Simulation summary

According to r2SCAN, PtNa3H4 (space group Cmcm, #63) has a spectral width of the hyperbolic regime of 2.20 eV and a mean imaginary part of the interband dielectric function from 800 to 2500 nm of 2.4.